Calculated properties

| Formula | Symmetry | Functional | Remark | Result |
|---|---|---|---|---|
| Ga4AlN3Sb2 | R3m | r2SCAN+SOC | - | unit cell volume (hexagonal axes, Z = 3) 504.1 Å³; volume per atom 16.80 Å³ |
| Fe2Si3 | P-3m1 | PBEsol | - | unit cell volume 58.20 Å³; number of formula units Z 1 |
| Fe4As | No. 166 | r2SCAN | - | unit cell volume (hexagonal axes) 182.6 Å³; number of formula units Z 3 |
| NiTh4N4 | No. 139 | r2SCAN | - | unit cell volume (Z = 2) 299.9 Å³ |
| dilithium manganese silicate | No. 121 | r2SCAN | - | unit cell volume 165.6 Å³; number of atoms in the cell 16 |
| TiMo3As8 | Pm | PET-MAD-S 1.6 (machine-learned potential) | - | unit cell volume 204.4 Å³; number of atoms in the cell 12; volume per atom 17.03 Å³ |
| W7Ta | No. 200 | PBEsol | - | unit cell volume 129.4 Å³; number of formula units Z 1 |
| Mg23SnTe18S6 | No. 38 | HSEsol | - | unit cell volume (Z = 2) 2904 Å³; volume per atom 30.25 Å³ |
| TiBi2 | No. 70 | PET-OMat-S (machine-learned potential) | - | unit cell volume (48 atoms) 1180 Å³ |
| nisbite (nickel diantimonide) | - | vdW-DF-C09 | - | unit cell volume (6 atoms) 126.2 Å³ |
| Sr2ScNbO6 | No. 127 | r2SCAN | - | unit cell volume (Z = 2) 265.0 Å³ |
| Co2In | No. 194 | r2SCAN | - | unit cell volume (6 atoms) 86.33 Å³ |
| MgCaO2 | No. 166 | r2SCAN | - | unit cell volume (hexagonal axes) 137.8 Å³; number of formula units Z 3 |
| SnTiS2Se2 | No. 156 | r2SCAN+rVV10 | - | unit cell volume 275.6 Å³; number of formula units Z 2; volume per atom 22.96 Å³ |
| ordered Sn0.75Ge0.25S | No. 146 | r2SCANh | - | unit cell volume (hexagonal axes, 192 atoms) 4729 Å³ |
| Mg3Y6Cu2Ni | No. 65 | PET-OMat-S (machine-learned potential) | - | unit cell volume (Z = 2) 572.4 Å³; volume per atom 23.85 Å³ |
| moncheite (platinum ditelluride) | - | optB86b-vdW | - | unit cell volume (3 atoms) 75.12 Å³; volume per atom 25.04 Å³ |
| Ba2C2Br | No. 15 | PBEsol | - | unit cell volume 538.9 Å³; number of atoms in the cell 20; volume per atom 26.94 Å³ |
| rock-salt magnesium monoxide | - | LDA | - | unit cell volume 72.20 Å³; number of formula units Z 4; volume per atom 9.025 Å³ |
| BaAl2Si2 | No. 63 | r2SCAN | - | unit cell volume 479.2 Å³; number of formula units Z 4; volume per atom 23.96 Å³ |
| KAs8 | No. 164 | r2SCAN | - | unit cell volume (9 atoms) 215.0 Å³ |
| H8Co3P2O12 | No. 14 | r2SCAN+rVV10 | - | unit cell volume 422.7 Å³; number of formula units Z 2 |
| V2WGe6 | No. 21 | r2SCAN | - | unit cell volume (Z = 2) 263.7 Å³ |
| Pb3Mn5S8 | No. 156 | PBEsol | not the ground state | unit cell volume 396.3 Å³; number of formula units Z 1; volume per atom 24.77 Å³ |
| HfCu2In | No. 225 | LDA | - | unit cell volume (16 atoms) 243.9 Å³ |
| SnSrHf2O6 | No. 38 | vdW-DF | - | unit cell volume 296.5 Å³; number of formula units Z 2; volume per atom 14.83 Å³ |
| CsCaHF2 | No. 123 | HISS | - | unit cell volume (5 atoms) 93.70 Å³ |
| V2OH4 | No. 12 | r2SCAN | - | unit cell volume 97.62 Å³; number of atoms in the cell 14; volume per atom 6.973 Å³ |
| NaZr3N4 | R-3m | r2SCAN | - | unit cell volume (hexagonal axes, Z = 3) 304.8 Å³; volume per atom 12.70 Å³ |
| Ba3ZnAl4 | No. 59 | r2SCAN | - | unit cell volume (16 atoms) 503.8 Å³ |
| Pd5PbP | No. 123 | vdW-DF3-opt2 | - | unit cell volume (7 atoms) 113.3 Å³ |
| VWSe3Te | C2/m | r2SCAN+rVV10 | - | unit cell volume (Z = 4) 540.5 Å³; volume per atom 22.52 Å³ |